AgAsO3 (C2/m, No. 12); DFT-HSE06; calculated bandgap: 1.99 eV
Fe2TlSe3 (Cmcm, No. 63), on the lattice of Fe2TlS3; DFT-HSE06; calculated bandgap: 0.00 eV